DFT results

Calculations on an O-site vacancy in a-Hf–O (33.3 at.% Hf and 66.7 at.% O) (arithmetic mean over sites) with HSE06 (remark: this method missed its lab check; a learned potential made the glass; only 6 of 12 sites gave a value) yield a -1 → -2 charge transition level above the valence band top, atoms fixed in the relaxed structure of charge state -1 of 5.66 eV and a vertical charge transition level below the CBM, charge -1 to -2 of -0.02 eV.